DFT results

Ti<sub>8</sub>VSi<sub>2</sub> (space group C2/m, #12) by r2SCAN => unit cell volume 356.8 Å³, number of formula units Z 2, volume per atom 16.22 Å³
BaNi<sub>6</sub>B<sub>4</sub> (space group P-3m1, #164) by r2SCAN => unit cell volume (11 atoms) 135.4 Å³, volume per atom 12.31 Å³
B2 NiTi (space group Pm-3m, #221) by EAM (force field) => unit cell volume (Z = 1) 28.30 Å³, volume per atom 14.15 Å³
AuGa4AlSb6 (space group P3m1) by vdW-DF2 => unit cell volume 395.7 Å³, number of atoms in the cell 12
Sn<sub>3</sub>Si<sub>3</sub>P<sub>8</sub> (space group P-6, #174) by PET-OMat-S (machine-learned potential) => unit cell volume 357.9 Å³, number of formula units Z 1
FeCo<sub>7</sub> (space group P-6m2, #187) by PBEsol => unit cell volume 83.61 Å³, number of atoms in the cell 8
GdCo<sub>2</sub>GeSi (space group I4mm, #107) by MACE-MPA-0 (machine-learned potential) => unit cell volume 155.7 Å³, number of formula units Z 2
AgZn<sub>2</sub>InSe<sub>4</sub> (space group I-42m, #121) by PET-OMAD-S (machine-learned potential) => unit cell volume (Z = 2) 395.4 Å³
LaPdSn2Si (space group I4mm) by r2SCAN => unit cell volume (10 atoms) 229.8 Å³
LuAuSTe (space group R-3m, #166) by r2SCAN+D3(BJ) => unit cell volume (hexagonal axes, 24 atoms) 616.2 Å³
NaH (space group Fm-3m, #225) by revPBE => unit cell volume 120.6 Å³, number of atoms in the cell 8, volume per atom 15.07 Å³
Mo<sub>4</sub>Co<sub>3</sub>Cu<sub>3</sub> (space group P3m1, #156) by MACE-MPA-0 (machine-learned potential) => unit cell volume (Z = 1) 134.7 Å³
TiPtSe<sub>4</sub> (space group P-3m1, #164) by PBE+D3(BJ) => unit cell volume (12 atoms) 248.4 Å³, volume per atom 20.70 Å³
Mg<sub>3</sub>Y<sub>3</sub>AgZn<sub>2</sub> (space group P-62m, #189) by r2SCAN => unit cell volume (Z = 1) 206.1 Å³
Mg<sub>2</sub>Zn<sub>2</sub>OF<sub>6</sub> (space group Pmmn, #59) by PBEsol => unit cell volume 234.0 Å³, number of atoms in the cell 22
InGaPAs (space group R3m) by PBEsol => unit cell volume (hexagonal axes) 288.6 Å³, number of formula units Z 3